DFT results

monoclinic TlSrCuCl4 (P2_1/m) / r2SCAN+rVV10 / volume: 25.7 Å³ per atom
orthorhombic CaV3Sb4 (Fmmm), (011) surface plane, top layer Sb, then Sb / r²SCAN / outer atoms move out from slab middle (Sb): -0.32 Å
monoclinic Mg17PtAl11 (Cm) / r²SCAN / plasma frequency: 3.77 eV / rms Fermi velocity: 5.42 ×10⁵ m/s / resistivity times mean free path: 20.3 ×10⁻¹⁶ Ω m² / lowest plasma frequency: 3.67 eV / highest plasma frequency: 3.87 eV / resistivity times mean free path along best axis: 19.3 ×10⁻¹⁶ Ω m²
cubic TiNi2Pb (Fm-3m) / DFT-LDA (remark: without LO-TO splitting) / highest zone-center phonon: 193 cm⁻¹
orthorhombic Ru2CoAgAl6 (Amm2), external pressure of 10 GPa / HSE / density of states within about 0.2 eV of the Fermi level: 0.258 states/eV per atom
monoclinic Fe2Co3Ga (C2/m) / PBEsol+SOC / magnetic moment: 1.63 μB per atom
parkerite-type Ni3Bi2Se2 / r²SCAN / plasma frequency: 3.57 eV / rms Fermi velocity: 5.50 ×10⁵ m/s / resistivity times mean free path: 22.9 ×10⁻¹⁶ Ω m² / lowest plasma frequency: 3.06 eV / highest plasma frequency: 3.95 eV / resistivity times mean free path along best axis: 18.2 ×10⁻¹⁶ Ω m²
monoclinic C12H8Cl2N4Ni (P2_1/c) / r2SCAN+rVV10 / formation energy: -0.04 eV per atom
monoclinic BaSb2Se4 (P2_1/c) / r2SCAN+rVV10 / bulk over shear modulus: 2.01 / longitudinal sound speed: 3.02 km/s / transverse sound speed: 1.65 km/s / mean sound speed: 1.84 km/s / Debye temperature: 178 K / minimum lattice thermal conductivity: 0.37 W/(m K)
orthorhombic HfTi2O (Cmmm) / r²SCAN / superconducting temperature at other mu star (0.10): 0.10 K / superconducting temperature at other mu star (0.16): 0.00 K
monoclinic SrZnV2O7 (P2_1/c) / r²SCAN / highest polar longitudinal frequency: 989 cm-1
triclinic CaBi6O4(PO4)4 (P-1), mobile electrons / r2SCAN + SOC / highest power factor over relaxation time (300 K): 9.3 ×10¹⁰ W/(m K² s) / highest power factor over relaxation time (600 K): 12 ×10¹⁰ W/(m K² s) / highest power factor over relaxation time (900 K): 12 ×10¹⁰ W/(m K² s)
a-Ge18Sb6Se76 / r2SCAN+rVV10 (remark: a learned potential made the glass; this method failed its lab check; its conductivities tend to be low) / Allen-Feldman thermal conductivity (100 K): 0.126 W/(m K) / Allen-Feldman thermal conductivity (150 K): 0.133 W/(m K) / Allen-Feldman thermal conductivity (200 K): 0.136 W/(m K) / Allen-Feldman thermal conductivity (250 K): 0.138 W/(m K) / Allen-Feldman thermal conductivity (400 K): 0.139 W/(m K) / Allen-Feldman thermal conductivity (500 K): 0.140 W/(m K)
trigonal BaCaZn2In2 (P-3m1) / HSE / calculated band gap: 0.00 eV
La3Co3Sb (P21/m) / r²SCAN / states at Fermi level with spin-orbit coupling: 0.66 per eV per atom
trigonal Ba3P2O2S6 (P-3m1) / r²SCAN / electron effective mass: 0.53 electron masses
tetragonal BeCu2SiTe4 (I-42m) / r2SCAN+rVV10 / hole mass (harmonic mean over directions): 0.216 m_e
Ti5N2 (C2/c), (510) surface / GGA-PBEsol / surface energy: 2.39 J/m²
bixbyite In2O3 (Ia-3), interstitial H next to interstitial O / PBE0 / binding energy (positive if they attract) (H_i(+1) + O_i(0) → H_i–O_i(+1)): 0.15 eV
LiY6S8 (Fm-3m) / derived from r2SCAN and from the RPA on formation and cohesion (on r2SCAN's orbitals) / excess of the RPA's formation energy over the functional's: 0.029 eV per atom
YMg7Ag5 (Imm2) / r²SCAN / states at the Fermi level: 0.48 per eV per atom
tetragonal Y5BSe4 (I4/m) / r²SCAN / elastic constant (C11): 159 GPa / elastic constant (C12): 41.1 GPa / elastic constant (C13): 26.3 GPa / elastic constant (C33): 205 GPa / elastic constant (C44): 40.9 GPa / elastic constant (C66): 49.6 GPa
HfCuAu (I4mm) / r²SCAN / mean field temperature: 94 K / Curie Weiss temperature: 94 K / magnon bandwidth: 270 meV
Ga2Al4P3As3 (P-4m2) / DFT-LDA / calculated band gap: 1.15 eV